DFT results

skutterudite CeFe4P12 by r²SCAN -> mass density 5.22 g/cm3, decomposition energy (negative if stable) -41 meV atom⁻¹, cohesive energy of the solid 4.32 eV/atom
Ge2TeI2 (space group R-3m) by r²SCAN -> electron DOS mass 2.23 m_0, smallest principal value of the conduction-band effective mass tensor 0.44 m_0, largest principal value of the conduction-band effective mass tensor 3.33 m_0, CB to CB+1 separation ΔE at the CBM k-point 0.00 eV, m*_DOS,h 0.41 m_0, minimum eigenvalue of the hole effective-mass tensor 0.30 m_0
TlYSe2 (space group R-3m) by r²SCAN -> calculated lowest direct bandgap 2.44 eV
Sr2Mn3Bi2O2 (space group I4/mmm) by r²SCAN -> maximum local magnetic moment 4.13 Bohr magnetons, μ_0M 0.00 T, unsigned degree of spin polarisation at E_F 0.0 %, energy of the lowest non-ferromagnetic order relative to the ferromagnetic state -219 meV per magnetic atom
In2AlP3 (space group I-4m2) by MS2 -> electron effective mass m* 0.14 m_0
Fe2O3 (space group Cm) by r²SCAN -> formation energy -1.61 eV/atom [experimental value: Fe2O3 (haematite, R-3c): formation enthalpy = -824.2 kJ/mol, or -1.708 eV/atom (298.15 K)]
La3Ge2IBr2 (space group C2/m) by r2SCAN+rVV10 -> formation energy -1.55 eV/atom
Lu3Ni4Ir2B3 (space group C2) by PBE, from the Fermi surface -> average plasma frequency ω_p 2.04 eV
CsLi2TaS4 (space group Ama2) by PBE -> mass density 3.13 g/cm3, decomposition energy (negative if stable) -26 meV atom⁻¹, cohesive energy of the solid 4.32 eV/atom
LiHF2 (space group I-4m2) by HSE06 -> formation energy -2.39 eV/atom [experimental value: LiHF2 (R-3m): formation enthalpy = -225.22 kcal/mol (298 K)]
Nb3Al5 (space group P4/mmm) by PBEsol -> DOS within ~0.2 eV of E_F 0.493 states/eV per atom, polycrystalline shear modulus in the Voigt-Reuss-Hill approximation 61.25 GPa, VRH Young's modulus 160.5 GPa, elastic constant C11 182.8 GPa, elastic constant C12 154.9 GPa, elastic constant C13 99.90 GPa
wurtzite AlN, +3% biaxial strain in the (0001) plane by GW (G0W0 from PBE) -> calculated lowest direct bandgap 5.134 eV [experimental value: unstrained AlN (wurtzite, P63mc): band gap = 6.2 eV (300 K, direct)]
alpha-Sr2V2O7 by r²SCAN -> magnetization M 0.00 μ_B/atom
NaAlO2 (space group Fd-3m) by r2SCAN, of the electrons alone, at long wavelengths -> optical refractive index 1.553, birefringence Δn 0.000 [experimental value: NaAlO2 (Pna21): refractive index = 1.566 (at 589 nm)]
Ga24In12N36:Ba (10 nm thick) by VASP (HSE06 on PBE+U geometries) -> energy of the defect level above the VB edge 1.067 eV, nonradiative electron capture barrier 0.125 eV, log₁₀ of the SRH-limited carrier lifetime -8.42 s, IQE at 1000 A/cm² 29.5 %
SrGaH5 (space group R32) by r²SCAN -> magnetization M 0.00 μ_B/atom
LiCoTe2 (space group R-3m) by PBEsol -> mass density 6.473 g/cm3, average nearest-neighbour interatomic distance 2.654 Å, lattice constant a 3.778 Å, lattice constant c 19.99 Å, mean distance between the tellurium site and the 6 closest atoms 2.758 Å
SnAs2S5 (space group C2) by PBE -> calculated energy gap 1.71 eV
C15 TaV2 by PBEsol -> DOS within ~0.2 eV of E_F 1.294 states/eV per atom, free-carrier plasma energy averaged over all directions 3.451 eV, direction-averaged ρλ 8.757 10⁻¹⁶ Ω m²
Ac2SeS2 (space group Pnma) by HSE06 -> calculated energy gap 1.79 eV
KNaTiO3 (space group C2/c) by r2SCAN+rVV10 -> V/N 14.0 A^3/atom
Zr2CoAu2 (space group I4/mmm) by LDA -> mass density 12.45 g/cm3, electronic DOS g(E_F) 0.58 per eV per atom
ZrTiAl (space group P6_3/mmc) by PBEsol -> V/N 18.1 A^3/atom
Ti3PtN (space group I4/mcm) by PBE -> mass density 8.49 g/cm3, decomposition energy (negative if stable) -44 meV atom⁻¹, cohesive energy of the solid 6.56 eV/atom, electronic DOS g(E_F) 0.62 per eV per atom
Mg2HgIn (space group P4/mmm) by phonons alone in r2SCAN, at 300 K -> r2SCAN electron mean free path at 300 K 14.1 nm
TiAl3 (space group Cmmm), on the lattice of CuAl3 by PBEsol -> resistivity ρ at 300 K 10.5 micro-ohm cm [experimental value: unstrained TiAl3 (phase not stated): resistivity = 16.5 μΩ cm (fused sample)]
NbI3Br2 (space group P-1) by r2SCAN+rVV10 -> magnetization M 0.00 μ_B/atom
Sc2CI (space group P6_3/mmc) by r²SCAN -> calculated energy gap 0.00 eV
KAu(CN)2 (space group R-3m) by r²SCAN -> mass density 3.97 g/cm3, decomposition energy (negative if stable) 165 meV atom⁻¹, cohesive energy of the solid 4.93 eV/atom [experimental value: KAu(CN)2 (R-3): density = 3.45 g/cm³ (298 K)]
NaCu2 (space group P6/mmm) by PBEsol -> ρλ along the c-axis 20.88 10⁻¹⁶ Ω m²
LaIn (space group Pm-3m), on the lattice of YIn by PBEsol -> calculated energy gap 0.00 eV
CaF2 (space group Fm-3m) by HSE06 -> formation energy -4.08 eV/atom [experimental value: formation enthalpy = -1226.4 kJ/mol (fluorite, 298 K)]